DFT results

In experiments on CuAlS2 (I-42d), the band gap is 3.49 eV (chalcopyrite). At the sX-LDA level, chalcopyrite CuAlS2 [I-42d] shows a calculated minimum direct band gap of 3.261 eV.